rhombohedral NaCrTc2O6 in No. 146; r2SCAN+U; max. atomic moment: 2.38 μB; spontaneous magnetization: 0.00 T; lowest energy among non-FM spin configurations, referenced to FM: -111.8 meV per magnetic atom
cubic barium fluoride in No. 225, at 2.5 GPa; LDA (VWN); effective mass of electrons: 0.48 m0